Compound  Symmetry  Functional  Volume of the conventional unit cell [Å³]  Number of formula units Z
triclinic PbCeCu2Cl8  #2  r2SCAN+rVV10  316.9  1